Within r2SCAN, V$_2$Y$_2$Ge$_2$C (I4/mmm) is found to have an energy above hull of 7 meV/atom, a cohesive energy of 5.50 eV/atom, a states at Fermi level of 0.55 per eV per atom, an unenhanced Sommerfeld coefficient of 9.10 mJ/(mol K²) and a density of 5.90 g/cm³.
Au$_4$PtPd$_3$ (I4/mmm) was studied in r2SCAN, where its energy above hull equals 43 meV/atom, its cohesive energy equals 4.01 eV/atom, its states at Fermi level equals 0.52 per eV per atom, its unenhanced Sommerfeld coefficient equals 9.84 mJ/(mol K²), its density equals 16.69 g/cm³ and its formation energy with spin-orbit coupling equals -0.064 eV/atom.
Sr2AgGa3 (Fmmm) was studied in r2SCAN, where its energy above hull equals 43 meV/atom, its cohesive energy equals 2.98 eV/atom, its states at Fermi level equals 0.43 per eV per atom, its unenhanced Sommerfeld coefficient equals 6.12 mJ/(mol K²) and its density equals 5.30 g/cm³.
PdMo$_5$Nb$_6$ (Immm) was studied in r2SCAN, where its energy above hull equals 22 meV/atom, its cohesive energy equals 6.05 eV/atom, its states at Fermi level equals 0.50 per eV per atom, its unenhanced Sommerfeld coefficient equals 14.3 mJ/(mol K²) and its density equals 9.50 g/cm³.
Within r2SCAN, InPt$_2$Ca$_2$ (C2/c) is found to have an energy above hull of 0.0 meV/atom, a cohesive energy of 4.57 eV/atom, a states at Fermi level of 0.32 per eV per atom, an unenhanced Sommerfeld coefficient of 3.75 mJ/(mol K²), a density of 8.58 g/cm³ and a formation energy with spin-orbit coupling of -0.957 eV/atom.
hafnium silicon telluride (HfSiTe) (P4/nmm) was studied in r2SCAN+rVV10, where its energy above hull equals 0.0 meV/atom, its cohesive energy equals 5.48 eV/atom, its states at Fermi level equals 0.21 per eV per atom, its unenhanced Sommerfeld coefficient equals 1.47 mJ/(mol K²), its density equals 8.35 g/cm³ and its formation energy with spin-orbit coupling equals -0.804 eV/atom. Measurements on it find a density of 8.47 g/cm³ (calculated from lattice parameters).
Bi$_4$Pt$_3$PdSr$_2$ (P$\bar{4}$m2) was studied in r2SCAN+rVV10, where its energy above hull equals 29 meV/atom, its cohesive energy equals 4.30 eV/atom, its states at Fermi level equals 0.49 per eV per atom, its unenhanced Sommerfeld coefficient equals 11.6 mJ/(mol K²), its density equals 11.2 g/cm³ and its formation energy with spin-orbit coupling equals -0.532 eV/atom.
Within r2SCAN, Al$_3$Zr$_5$P (P6$_3$/mcm) is found to have an energy above hull of 59 meV/atom, a cohesive energy of 5.44 eV/atom, a states at Fermi level of 0.68 per eV per atom, an unenhanced Sommerfeld coefficient of 14.49 mJ/(mol K²) and a density of 5.26 g/cm³.
IrNdGe$_2$ (Immm) was studied in r2SCAN (remark: 4f levels left out), where its energy above hull equals 0.0 meV/atom, its states at Fermi level equals 0.34 per eV per atom, its unenhanced Sommerfeld coefficient equals 3.20 mJ/(mol K²), its density equals 10.08 g/cm³ and its formation energy with spin-orbit coupling equals -0.865 eV/atom.
MgAu3In (P21/m) was studied in r2SCAN, where its energy above hull equals 63 meV/atom, its cohesive energy equals 3.21 eV/atom, its states at Fermi level equals 0.30 per eV per atom, its unenhanced Sommerfeld coefficient equals 3.60 mJ/(mol K²), its density equals 11.95 g/cm³ and its formation energy with spin-orbit coupling equals -0.343 eV/atom.
LaAgIn5 (P4/mmm) was studied in r2SCAN, where its energy above hull equals 11 meV/atom, its cohesive energy equals 3.04 eV/atom, its states at Fermi level equals 0.44 per eV per atom, its unenhanced Sommerfeld coefficient equals 7.28 mJ/(mol K²) and its density equals 7.53 g/cm³.
Within r2SCAN, Mg$_{24}$Sc$_5$ (I$\bar{4}$3m) is found to have an energy above hull of 11 meV/atom, a cohesive energy of 2.12 eV/atom, a states at Fermi level of 0.60 per eV per atom, an unenhanced Sommerfeld coefficient of 41.2 mJ/(mol K²) and a density of 2.02 g/cm³.
InRhAu$_2$ (P4/mmm) was studied in r2SCAN, where its energy above hull equals 17 meV/atom, its cohesive energy equals 3.91 eV/atom, its states at Fermi level equals 0.22 per eV per atom, its unenhanced Sommerfeld coefficient equals 2.08 mJ/(mol K²), its density equals 14.92 g/cm³ and its formation energy with spin-orbit coupling equals -0.252 eV/atom.
Within r2SCAN, ZnPt$_2$Ca (R$\bar{3}$m) is found to have an energy above hull of 0.0 meV/atom, a cohesive energy of 4.65 eV/atom, a states at Fermi level of 0.33 per eV per atom, an unenhanced Sommerfeld coefficient of 3.08 mJ/(mol K²), a density of 11.47 g/cm³ and a formation energy with spin-orbit coupling of -0.891 eV/atom.
Within r2SCAN, Sn$_4$Y$_3$Ca$_2$ (P2$_1$/c) is found to have an energy above hull of 0.0 meV/atom, a cohesive energy of 4.13 eV/atom, a states at Fermi level of 0.29 per eV per atom, an unenhanced Sommerfeld coefficient of 6.21 mJ/(mol K²), a density of 5.15 g/cm³ and a formation energy with spin-orbit coupling of -0.847 eV/atom.
CoFeB$_2$ (Pmc2$_1$) was studied in r2SCAN, where its energy above hull equals 41 meV/atom, its states at Fermi level equals 0.32 per eV per atom, its unenhanced Sommerfeld coefficient equals 3.00 mJ/(mol K²) and its density equals 7.27 g/cm³.
CdPtCe (P$\bar{6}$2m) was studied in r2SCAN, where its energy above hull equals 0.0 meV/atom, its cohesive energy equals 4.47 eV/atom, its states at Fermi level equals 1.06 per eV per atom, its unenhanced Sommerfeld coefficient equals 7.47 mJ/(mol K²), its density equals 10.73 g/cm³ and its formation energy with spin-orbit coupling equals -0.870 eV/atom.
Within r2SCAN, Ga$_3$AgPt$_4$Ba$_2$ (P$\bar{4}$m2) is found to have an energy above hull of 64 meV/atom, a cohesive energy of 4.58 eV/atom, a states at Fermi level of 0.43 per eV per atom, an unenhanced Sommerfeld coefficient of 10.2 mJ/(mol K²), a density of 10.69 g/cm³ and a formation energy with spin-orbit coupling of -0.723 eV/atom.
NiBa (Cmcm) was studied in r2SCAN, where its energy above hull equals 94 meV/atom, its cohesive energy equals 3.27 eV/atom, its states at Fermi level equals 0.52 per eV per atom, its unenhanced Sommerfeld coefficient equals 2.44 mJ/(mol K²) and its density equals 4.86 g/cm³.
Zr$_3$HfBN$_3$ (Pm$\bar{3}$m) was studied in r2SCAN, where its energy above hull equals 46 meV/atom, its cohesive energy equals 7.15 eV/atom, its states at Fermi level equals 0.29 per eV per atom, its unenhanced Sommerfeld coefficient equals 5.44 mJ/(mol K²), its density equals 8.39 g/cm³ and its formation energy with spin-orbit coupling equals -1.646 eV/atom.
Within r2SCAN+rVV10, TiCaSb$_3$ (Pbcm) is found to have an energy above hull of 34 meV/atom, a cohesive energy of 3.78 eV/atom, a states at Fermi level of 0.60 per eV per atom, an unenhanced Sommerfeld coefficient of 7.05 mJ/(mol K²), a density of 5.85 g/cm³ and a formation energy with spin-orbit coupling of -0.674 eV/atom.
PtNiLa$_2$ (P2$_1$/m) was studied in r2SCAN, where its energy above hull equals 6 meV/atom, its cohesive energy equals 5.31 eV/atom, its states at Fermi level equals 0.78 per eV per atom, its unenhanced Sommerfeld coefficient equals 7.36 mJ/(mol K²), its density equals 9.15 g/cm³ and its formation energy with spin-orbit coupling equals -0.751 eV/atom.
Within r2SCAN, Nb$_4$ScS$_8$ (P6$_3$/mmc) is found to have an energy above hull of 0.0 meV/atom, a cohesive energy of 5.63 eV/atom, a states at Fermi level of 0.37 per eV per atom, an unenhanced Sommerfeld coefficient of 11.4 mJ/(mol K²) and a density of 4.44 g/cm³.
Zn$_2$Rh$_4$MnHf (P4/mmm) was studied in r2SCAN, where its energy above hull equals 0.0 meV/atom, its cohesive energy equals 4.99 eV/atom, its states at Fermi level equals 0.46 per eV per atom, its unenhanced Sommerfeld coefficient equals 8.56 mJ/(mol K²), its density equals 11.24 g/cm³ and its formation energy with spin-orbit coupling equals -0.698 eV/atom.